CrSnF7 (P-1) was studied in r2SCAN+U+rVV10, where its volume of the conventional unit cell equals 210.4 Å³ and its number of atoms in the cell equals 18.
Within revPBE, AgYbGe (P-62m, #189) is found to have a volume of the conventional unit cell of 196.2 Å³ and a number of formula units Z of 3.
Ru4CrTa3 (Im-3m, #229) was studied in DFT-PBEsol, where its volume of the conventional unit cell (Z = 2) equals 239.0 Å³ and its volume per atom equals 14.94 Å³.
Ba2OTe (P4/nmm, #129) was studied in hybrid DFT (HSE06), where its volume of the conventional unit cell (8 atoms) equals 298.4 Å³.
Within DFT-PBEsol, PdIr2La2 (C2/m, #12) is found to have a volume of the conventional unit cell of 212.0 Å³ and a number of atoms in the cell of 10.
CeNiAlGa3 (Cmcm) was studied in hybrid DFT (HSE06), where its volume of the conventional unit cell equals 409.4 Å³, its number of atoms in the cell equals 24 and its volume per atom equals 17.06 Å³.
SnTiCd2O6 (R3, #146) was studied in MACE-MPA-0+D3(BJ) (machine-learned potential), where its volume of the conventional unit cell (hexagonal axes, 30 atoms) equals 378.6 Å³.
C9H7As3 (P-1, #2) was studied in r2SCAN+D3(BJ), where its volume of the conventional unit cell equals 524.0 Å³ and its number of formula units Z equals 2.
IrLaSb (P6_3/mmc, #194) was studied in r2SCAN+rVV10, where its volume of the conventional unit cell equals 148.4 Å³ and its number of formula units Z equals 2.
Within r2SCAN+rVV10, AgBa4NaAs2Te2 (Pmmn, #59) is found to have a volume of the conventional unit cell of 684.4 Å³, a number of atoms in the cell of 20 and a volume per atom of 34.22 Å³.
Within non-SCC DFTB (tight binding), SiC (R-3m) is found to have a volume of the conventional unit cell (hexagonal axes) of 132.2 Å³, a number of atoms in the cell of 12 and a volume per atom of 11.02 Å³.
PdNi2Fe2As4 (P2_1/m, #11) was studied in r2SCAN+rVV10, where its volume of the conventional unit cell equals 260.6 Å³ and its number of atoms in the cell equals 18.